Calculated properties

Compound  Space group  Method  Minimum direct G0W0 band gap (HSE06 starting point) [eV]  Eg^dir − Eg (HSE06+G0W0) [eV]
Mg2TeSe  R3m  G0W0@HSE06  3.60  0.00